## Ti2PtCu in P4/mmm
DFT (PBE) results
unit cell volume (Z = 1): 60.68 Å³